Calculated properties

Ba₂TiTe₄ [P2₁/m, no. 11] was studied in r2SCAN+rVV10, where its shear modulus equals 10.8 GPa, its Young's modulus equals 28.5 GPa, its Poisson ratio equals 0.32, its density equals 5.25 g/cm³, its hydrostatic bulk modulus equals 24.4 GPa and its universal anisotropy index equals 3.0.

Ti₃MoPd [Cmcm, no. 63] was studied in r2SCAN, where its shear modulus equals 71.8 GPa, its Young's modulus equals 188 GPa, its Poisson ratio equals 0.31, its density equals 7.34 g/cm³, its hydrostatic bulk modulus equals 163 GPa and its universal anisotropy index equals 0.20.

Within r2SCAN, SrRhSn [P4/nmm] is found to have a shear modulus of 26.4 GPa, a Young's modulus of 67.7 GPa, a Poisson ratio of 0.28, a density of 6.62 g/cm³, a hydrostatic bulk modulus of 50.7 GPa and a universal anisotropy index of 0.35.

Within r2SCAN+rVV10, HfNb2Mo [Immm] is found to have a shear modulus of 59 GPa and a Young's modulus of 159 GPa.

Within r2SCAN, Ca₄MnO₅ [C2/m, no. 12] is found to have a shear modulus of 74 GPa and a Young's modulus of 186 GPa.

Within r2SCAN, Ba2GeS4 [Pnma] is found to have a shear modulus of 12 GPa and a Young's modulus of 31 GPa.

Within r2SCAN, BiIn₂IrO₈ [Cmmm, no. 65] is found to have a shear modulus of 72.8 GPa, a Young's modulus of 192 GPa, a Poisson ratio of 0.31, a density of 8.28 g/cm³, a hydrostatic bulk modulus of 165 GPa and a universal anisotropy index of 2.5.

Within r2SCAN+rVV10, BaYSe₂ [R3̄m, no. 166] is found to have a shear modulus of 35.7 GPa, a Young's modulus of 89.6 GPa, a Poisson ratio of 0.25, a density of 5.57 g/cm³, a hydrostatic bulk modulus of 60.8 GPa and a universal anisotropy index of 1.6.

Within r2SCAN+rVV10, NiRhBi4 [Cm] is found to have a shear modulus of 19 GPa and a Young's modulus of 51 GPa.

Within r2SCAN, WNi [P2₁/m, no. 11] is found to have a shear modulus of 84.9 GPa, a Young's modulus of 231 GPa, a Poisson ratio of 0.36, a density of 15.4 g/cm³, a hydrostatic bulk modulus of 282 GPa and a universal anisotropy index of 4.5.

PrAuSb₂ [P4/nmm, no. 129] was studied in r2SCAN+rVV10, where its shear modulus equals 33.6 GPa, its Young's modulus equals 88.0 GPa, its Poisson ratio equals 0.31, its density equals 9.49 g/cm³, its hydrostatic bulk modulus equals 76.8 GPa and its universal anisotropy index equals 0.29.

IrAl₃ [P6₃/mmc, no. 194] was studied in r2SCAN, where its shear modulus equals 63 GPa and its Young's modulus equals 168 GPa.